Crystal; Space group; System; Functional; Remark; Result
tetragonal As1 Ho1 O4; No. 141; substitutional Si on the As site (Si_As); HSE; "further charges may be stable; 4f levels left out"; "(0/-) level relative to the valence band maximum 1.20 eV; (0/-) level's depth below the conduction band minimum 4.87 eV"
monoclinic Mo1 O7 Te1 Zn2; No. 4; Mo antisite on the Te site (Mo_Te); r2SCAN with HSE06 band edges; -; "(2+/+) level relative to the valence band maximum 2.61 eV; (2+/+) level's depth below the conduction band minimum 2.19 eV; (+/0) level relative to the valence band maximum 3.41 eV; (+/0) level's depth below the conduction band minimum 1.39 eV; (0/-) level relative to the valence band maximum 4.21 eV; (0/-) level's depth below the conduction band minimum 0.59 eV"
monoclinic Al2 In1 P3; No. 9; P-site vacancy (V_P), site 4a at 0.14 0.09 0.39; r2SCAN with HSE06 band edges; -; "(3+/+) level relative to the valence band maximum 0.18 eV; (3+/+) level's depth below the conduction band minimum 2.14 eV; (+/0) level relative to the valence band maximum 1.43 eV; (+/0) level's depth below the conduction band minimum 0.89 eV; (0/-) level relative to the valence band maximum 1.52 eV; (0/-) level's depth below the conduction band minimum 0.80 eV"
orthorhombic RbOH·H₂O; No. 36; substitutional F on the O site (F_O), site 4a at 0 0.16 0.49; r2SCAN with HSE06 band edges; -; "(+/-) level relative to the valence band maximum 3.99 eV; (+/-) level's depth below the conduction band minimum 2.15 eV"
8H-SiC; P63mc; Co on Si's site, site 2b at 1/3 2/3 0.12; HSE; further charges may be stable; "(+/0) level relative to the valence band maximum 0.96 eV; (+/0) level's depth below the conduction band minimum 1.69 eV; (0/-) level relative to the valence band maximum 1.37 eV; (0/-) level's depth below the conduction band minimum 1.28 eV; (-/2-) level relative to the valence band maximum 1.93 eV; (-/2-) level's depth below the conduction band minimum 0.72 eV"
lapieite (CuNiSbS3); -; Eu incorporated on the Sb sublattice; r2SCAN with HSE06 band edges; -; "(0/-) level relative to the valence band maximum 0.81 eV; (0/-) level's depth below the conduction band minimum 0.61 eV"
anatase (TiO₂); -; substitutional Ga on the Ti site (Ga_Ti); HSE; -; "(3+/2+) level relative to the valence band maximum 0.78 eV; (3+/2+) level's depth below the conduction band minimum 2.89 eV"
monoclinic Ca1 Ge1 Mg3 N4; No. 8; substitutional Co on the Mg site (Co_Mg), site 2a at 0.34 0 0.54; r2SCAN with HSE06 band edges; further charges may be stable; "(+/0) level relative to the valence band maximum 1.20 eV; (+/0) level's depth below the conduction band minimum 1.12 eV"